Simulation summary

formula  symmetry  method  result
La$_{6}$SnSb$_{2}$Te$_{3}$  C2/m, monoclinic  r²SCAN+rVV10  C$_{11}$ 132 GPa; C$_{12}$ 16.8 GPa; C$_{13}$ 20.8 GPa; C$_{22}$ 98.4 GPa; C$_{23}$ 57.5 GPa; C$_{33}$ 91.5 GPa
Ag5ScF8  I-4  r2SCAN  C$_{16}$ -3.5 GPa
TiPt$_{2}$Al$_{4}$  R$\bar{3}$m, rhombohedral  r2SCAN  C$_{11}$ 256 GPa; C$_{12}$ 127 GPa; C$_{13}$ 104 GPa; C$_{33}$ 226 GPa; C$_{44}$ 61.1 GPa; C$_{14}$ -13.4 GPa
Y$_{8}$RhZn$_{2}$  C2/m, monoclinic  r2SCAN  C$_{44}$ 34.3 GPa; C$_{55}$ 6.0 GPa; C$_{66}$ 38.5 GPa; C$_{15}$ -0.3 GPa; C$_{25}$ 2.1 GPa; C$_{35}$ -6.6 GPa
Ag2CdZn3Ga2S8  P1  r2SCAN  C$_{44}$ 24.8 GPa; C$_{55}$ 22.9 GPa; C$_{66}$ 20.9 GPa; C$_{14}$ 0.0 GPa; C$_{15}$ 0.2 GPa; C$_{16}$ 0.9 GPa
VMo4Ir5  P4/mmm  r2SCAN  C$_{11}$ 647 GPa; C$_{12}$ 101 GPa; C$_{13}$ 226 GPa; C$_{33}$ 537 GPa; C$_{44}$ 213 GPa; C$_{66}$ 97.7 GPa
Sc$_{2}$HfTiAs$_{4}$  P2/m, monoclinic  r2SCAN  C$_{44}$ 85.1 GPa; C$_{55}$ 87.4 GPa; C$_{66}$ 67.4 GPa; C$_{15}$ -24.8 GPa; C$_{25}$ 28.7 GPa; C$_{35}$ 1.8 GPa
Ti$_{2}$Ru$_{3}$As$_{2}$  R3m, rhombohedral  r2SCAN  C$_{11}$ 342 GPa; C$_{12}$ 147 GPa; C$_{13}$ 147 GPa; C$_{33}$ 313 GPa; C$_{44}$ 77.8 GPa; C$_{14}$ -1.8 GPa
Li2RhAl  F-43m  r2SCAN  C$_{11}$ 118 GPa; C$_{12}$ 71.3 GPa; C$_{44}$ 57.7 GPa
FeCoSi2  P21  r2SCAN  C$_{46}$ -0.8 GPa
Sc$_{3}$MgAl  Cmcm, orthorhombic  r2SCAN  C$_{44}$ 76.1 GPa; C$_{55}$ 27.1 GPa; C$_{66}$ 75.7 GPa
Sr$_{8}$Y  I4/mmm, tetragonal  r2SCAN  C$_{11}$ 29.1 GPa; C$_{12}$ -0.1 GPa; C$_{13}$ 10.2 GPa; C$_{33}$ 24.0 GPa; C$_{44}$ 12.4 GPa; C$_{66}$ 0.9 GPa